When orthorhombic ordered Ba0.5Sr3.5PbTe5 (space group No. 38) is calculated with DFT-PBEsol (remark: doubtful), the reciprocal of the direction-averaged inverse hole effective mass is 0.227 m_e.
When tetragonal TaMoCo5Ni (space group No. 123) is calculated with DFT-PBEsol, the DOS near EF (about ±0.2 eV) is 0.817 states/eV per atom, the spin polarization P close to the Fermi level is -3.73 % and the largest single-site spin moment (m_max) is 0.240 μ_B.
We ran r²SCAN with HSE06 band edges on an oxygen monovacancy (V_O) in monoclinic BiTeO4 (space group No. 5) (Wyckoff position 4c at (0.1, 0.3, 0.36)) (remark: further charges may be stable) and found that its (2+/0) thermodynamic transition level above the valence band edge is 1.59 eV and its (2+/0) thermodynamic transition level below the conduction band edge is 2.15 eV.
We ran DFT (r2SCAN) on rhombohedral AgIn4SnS8 (space group No. 160) and found that its ħω_p (intraband, unscreened) is 2.04 eV, its lowest principal unscreened plasma frequency is 1.84 eV, its position of the lowest plasmon resonance is 16.08 eV, its threshold photon energy ħω_ib for interband absorption is 0.50 eV, its total solar absorptance of an opaque surface is 78 % and its visible light transmittance of a 10 nm film is 81 %.
When rhombohedral Ca2PtNi3 (space group No. 166) is calculated with HISS (remark: without LO-TO splitting), the highest optical phonon frequency at Γ is 239 cm-1.
We ran DFT (r2SCAN) on cubic Ti6PdGe (space group No. 200) (remark: metallic, and in good metals electrons carry most of the heat) and found that its bulk-to-shear modulus ratio is 2.20, its longitudinal elastic wave velocity (vl) is 6.02 km s⁻¹, its sound velocity vT (shear mode) is 3.20 km s⁻¹, its mean sound velocity vm is 3.58 km s⁻¹, its Debye temperature TD is 423 K and its κph,min is 1.1 W/mK.
We ran r²SCAN-L on rhombohedral Ga5N2PAs2 (space group No. 160) and found that its atomic volume is 17.6 Å^3/atom.
When monoclinic ordered In0.5Ga0.5Br (space group No. 11) is calculated with r²SCAN+rVV10, the m*e (∥ layers) is 0.24 m_e, the electron DOS effective mass is 0.42 m_e, the electron effective density of states (Nc) at 300 K is 6.9e+18 per cm³, the energy separation between the two lowest conduction bands is 1.20 eV, the valence-band hole effective mass is 0.33 m_e and the effective hole mass in the layer plane is 0.30 m_e.
When cubic U4Os7Si6 (space group No. 229) is calculated with DFT (r2SCAN), the calculated density is 14.19 g cm⁻³, the E_compound − E_competing phases is 413 meV per atom, the E_coh per atom is 6.49 eV/atom and the density of states at the Fermi level is 0.92 per eV per atom.
We ran r²SCAN+rVV10 on FrCm2Cl8 (space group Cmmm) and found that its Cm 6d partial density of states at the Fermi level per eV per Cm atom is 0.002, its Cm 5f partial density of states at the Fermi level per eV per Cm atom is 0.004 and its 3p-projected local density of states at the Fermi level per eV per chlorine atom is 0.055.
We ran DFT (r2SCAN) on alpha-GaO(OH) (space group No. 62) and found that its band-gap shift per unit pressure is 67.1 meV/GPa, its computed dE_g/d ln V is -9.20 eV and its bulk modulus of elasticity is 137 GPa.
We ran DFT (r2SCAN) on cubic SrCaPtAu (space group No. 216) and found that its lightness (L*) is 80, its a* value is -3, its b* is 4 and its C* (CIELAB color) is 5.
When the (100) surface of Y2Ni2Cu3 (space group C2/m) (13.2 Å film) is calculated with DFT (LDA), the DOS near EF (about ±0.2 eV) is 0.556 states/eV per atom.
We ran DFT (r2SCAN) on the (011) face of orthorhombic BaCdGa4O8 (space group No. 44) and found that its surface energy γ is 1.13 J m⁻².
When orthorhombic NdCuGe2 (space group No. 63) is calculated with DFT (r2SCAN), the atomic volume is 19.3 Å^3/atom.
When tetragonal Tl2Sr2Pb2Mg3Ge4Se16 (space group No. 122) is calculated with hybrid DFT (HSE06), the computed smallest direct gap is 2.40 eV, the calculated density is 5.32 g cm⁻³ and the E_compound − E_competing phases is 14 meV per atom.